Calculated properties

## Ir3S8 [R-3]
r2SCAN results
dω/dP of the highest-frequency phonon: 3.3 cm-1/GPa
Gruneisen parameter of the highest phonon mode: 0.94
minimum mode Grüneisen parameter for frequencies at or above 50 cm-1: -0.5
bulk modulus (K): 124 GPa